Simulation summary

NbP(001) [I41md] on an Y5Si3(10-10) [P63/mcm] substrate; r2SCAN+rVV10; d_min (film–substrate) 2.60 Å; contact potential difference Φ(NbP) − Φ(Y5Si3) 0.0420 eV
BaRhSbO6 in P312, trigonal, T/K = 300; DFT-r2SCAN; median group velocity of heat-carrying phonons along the direction of lowest thermal conductivity 1.7 km/s; median τ of heat-carrying phonons along the direction of lowest κ 12 ps
Cs3Rb3TeSe5 in P31m, trigonal, 2:2 superlattice; DFT-PBEsol; strong-absorption edge at α = 10 × 10⁴ cm⁻¹ 2.943 eV; R(589 nm) 15.28 %; refractive index n (λ = 589 nm) 2.283; extinction coefficient at 589 nm 0.033; refractive index n (λ = 193 nm) 1.293; extinction coefficient at 193 nm 1.099
a-Ga0.07Ge0.33Si0.18Se0.42; a learned potential; mass density 4.222 g/cm3; number density (ρN) 37.911 atoms/nm³; MCN 3.223